Computed values

formula & space group & functional & result \\
\hline
ThRhGa & P-62m, no. 189 & r²SCAN & Bader partial charge averaged over Th sites 1.60 e; Bader partial charge averaged over Rh sites -1.42 e; Bader partial charge averaged over Ga sites -0.18 e \\
Sr2Zn2O2TeS & P3m1, no. 156 & r²SCAN & Bader partial charge averaged over Sr sites 1.57 e; Bader partial charge averaged over Zn sites 0.89 e; Bader partial charge averaged over O sites -1.42 e; Bader partial charge averaged over Te sites -0.91 e; Bader partial charge averaged over S sites -1.18 e \\
BaCuSi & P2_13, no. 198 & r²SCAN & Bader partial charge averaged over Ba sites 1.19 e; Bader partial charge averaged over Cu sites -0.50 e; Bader partial charge averaged over Si sites -0.69 e \\
CaV2O(PO4)2 & Pnma, no. 62 & r2SCAN+U & Bader partial charge averaged over Ca sites 1.68 e; Bader partial charge averaged over V sites 2.01 e; Bader partial charge averaged over P sites 3.89 e; Bader partial charge averaged over O sites -1.50 e \\
CaLa8S12 & Cc & r²SCAN & Bader partial charge averaged over Ca sites 1.53 e; Bader partial charge averaged over La sites 1.83 e; Bader partial charge averaged over S sites -1.34 e \\
Ba2ZnB2S6 & C2/m, no. 12 & r²SCAN & Bader partial charge averaged over Ba sites 1.53 e; Bader partial charge averaged over Zn sites 1.03 e; Bader partial charge averaged over B sites 1.76 e; Bader partial charge averaged over S sites -1.27 e \\
Ta2RhPt & Cmmm, no. 65 & r²SCAN & Bader partial charge averaged over Ta sites 1.12 e; Bader partial charge averaged over Rh sites -0.93 e; Bader partial charge averaged over Pt sites -1.31 e \\
Ba4RhPd & P2_1/c, no. 14 & r²SCAN & Bader partial charge averaged over Ba sites 0.90 e; Bader partial charge averaged over Rh sites -1.94 e; Bader partial charge averaged over Pd sites -1.68 e \\
Ca6As2PS & P21/c & r2SCAN+rVV10 & Bader partial charge averaged over Ca sites 1.39 e; Bader partial charge averaged over As sites -2.22 e; Bader partial charge averaged over P sites -2.21 e; Bader partial charge averaged over S sites -1.69 e \\
Fe2VSe4 & C2/m, no. 12 & r²SCAN & Bader partial charge averaged over Fe sites 0.90 e; Bader partial charge averaged over V sites 1.31 e; Bader partial charge averaged over Se sites -0.78 e \\
AgCu3Se3 & R-3, no. 148 & r²SCAN & Bader partial charge averaged over Ag sites 0.44 e; Bader partial charge averaged over Cu sites 0.43 e; Bader partial charge averaged over Se sites -0.58 e \\
Rb2Cd2PoO6 & C2/m, no. 12 & r²SCAN & Bader partial charge averaged over Rb sites 0.86 e; Bader partial charge averaged over Cd sites 1.28 e; Bader partial charge averaged over Po sites 2.90 e; Bader partial charge averaged over O sites -1.20 e \\
ScRhIrSn & I-4m2, no. 119 & r²SCAN & Bader partial charge averaged over Sc sites 1.60 e; Bader partial charge averaged over Rh sites -0.81 e; Bader partial charge averaged over Ir sites -1.37 e; Bader partial charge averaged over Sn sites 0.57 e \\
HfV(PO4)3 & R3c, no. 161 & r²SCAN & Bader partial charge averaged over Hf sites 2.87 e; Bader partial charge averaged over V sites 2.48 e; Bader partial charge averaged over P sites 3.92 e; Bader partial charge averaged over O sites -1.43 e \\
AcNbO4 & I4_1/a, no. 88 & r²SCAN & Bader partial charge averaged over Ac sites 2.38 e; Bader partial charge averaged over Nb sites 2.74 e; Bader partial charge averaged over O sites -1.28 e \\
ScCuIn2 & Cmcm & r²SCAN & Bader partial charge averaged over Sc sites 1.48 e; Bader partial charge averaged over Cu sites -0.74 e; Bader partial charge averaged over In sites -0.37 e \\